Computed values

Li$_{5}$Te$_{4}$I (I4/mmm) (start: r²SCAN) was studied in G0W0@r2SCAN, where its lifetime of holes at 2 eV by G0W0 equals 1.3 fs, its inelastic mean free path of holes at 2 eV by G0W0 equals 0.5 nm and its inelastic mean free path of electrons at 5 eV by G0W0 equals 5.0 nm.